* Cu2SiS3 (Imm2), temperature: 600, doping: 20: scattering in proportion to the density of states in r2SCAN with spin-orbit coupling Seebeck coefficient at 600 K and an electron concentration of 10²⁰ cm⁻³ with a scattering rate proportional to the density of states -158 uV/K, Seebeck coefficient α at 600 K for 10²⁰ cm⁻³ hole doping with relaxation time τ ∝ 1/DOS 230 uV/K
* TlYTe2 (R-3m), temperature: 600, bands: hse06, doping: 20: Boltzmann transport with scattering in proportion to the density of states (r2SCAN's bands fitted to HSE06's, with spin-orbit coupling) Seebeck coefficient at 600 K and an electron concentration of 10²⁰ cm⁻³ with a scattering rate proportional to the density of states -261 uV/K, Seebeck coefficient α at 600 K for 10²⁰ cm⁻³ hole doping with relaxation time τ ∝ 1/DOS 22 uV/K
* SmH3 (I4/mmm), temperature: 600, doping: 20: scattering in proportion to the density of states in r2SCAN with spin-orbit coupling Seebeck coefficient at 600 K and an electron concentration of 10²⁰ cm⁻³ with a scattering rate proportional to the density of states -128 uV/K, Seebeck coefficient α at 600 K for 10²⁰ cm⁻³ hole doping with relaxation time τ ∝ 1/DOS 138 uV/K